Calculated properties

[vdW-DF-cx] YNi2Ge2 (I4/mmm): energy of formation = -0.74 eV per atom
[DFT-r2SCAN] CrRh₂O₆ (chromium rhodium oxide) (P3̄1m, trigonal): mean Bader charge (Cr) = 2.04 e, mean Bader charge (Rh) = 1.66 e, mean Bader charge (O) = -0.89 e
[Stillinger-Weber (force field)] HgZn₃Se₃Te (Pmm2, orthorhombic): lowest optical phonon at the zone centre (negative if imaginary) = 51.07 cm⁻¹
[r²SCAN+rVV10] hexagonal Ti₂AlC(0001) on tetragonal HfH₂(101): work of separation = 3.39 J/m², shortest distance across = 1.96 Å, contact potential = 1.01 eV
[r²SCAN with spin–orbit coupling] Ba₂Si (barium silicide) (Pnma, orthorhombic) (remark: The undoped crystal's own electrons and holes change the coefficient by 10 μV/K or more up to 10¹⁸ per cm³ at 300 K, up to 10¹⁹ at 600 K and up to 10²⁰ at 900 K, and the second set's often at heavier doping and lower temperature too. Those values, of which some even have their sign reversed, hang on the gap, and on giving electrons and holes the same relaxation time. r2SCAN usually makes a gap too narrow. HSE06 gives these bands a gap of 0.32 eV): undoped conductivity over relaxation time (a, 300 K) = 0.043 ×10¹⁸ per Ω m s, undoped conductivity over relaxation time (a, 600 K) = 0.50 ×10¹⁸ per Ω m s, undoped conductivity over relaxation time (a, 900 K) = 1.6 ×10¹⁸ per Ω m s, undoped conductivity over relaxation time (b, 300 K) = 0.097 ×10¹⁸ per Ω m s, undoped conductivity over relaxation time (b, 600 K) = 1.0 ×10¹⁸ per Ω m s, undoped conductivity over relaxation time (b, 900 K) = 2.8 ×10¹⁸ per Ω m s
[DFT-PBEsol] BaCaPBr (R3̄m, rhombohedral): volume = 32.5 Å³ per atom
[PET-OMAD-S (machine-learned potential)] SnGe₉Si₂ (P4̄m2, tetragonal): bulk modulus = 65 GPa
[DFT-r2SCAN] Mg2AgIn8 (P4/mmm): shear modulus = 7.1 GPa, Young's modulus = 20.3 GPa, Poisson ratio = 0.43, density = 6.65 g/cm³, hydrostatic bulk modulus = 46.4 GPa, universal anisotropy index = 1.2
[DFT-r2SCAN] cotunnite HfO₂: electrons per atom (filled shells, Hf 5d) = 1.7, band centre from the valence band top (filled shells, Hf 5d) = -3.61 eV, electrons per atom (filled shells, O 2p) = 4.9, band centre from the valence band top (filled shells, O 2p) = -2.62 eV
[DFT-r2SCAN] UTiNb2O10 (Fddd): electron Frohlich coupling = 13.4, mean longitudinal polar phonon = 78 meV
[DFT-r2SCAN] Sr-Ag-Sn compound Sr₃Ag₂Sn (Cmmm, orthorhombic): elastic constant (C44) = 19.4 GPa, elastic constant (C55) = 22.5 GPa, elastic constant (C66) = 17.3 GPa
[DFT-PBEsol] In2SnSe4 (C2/m): lowest optical phonon at the zone centre (negative if imaginary) = 46.78 cm⁻¹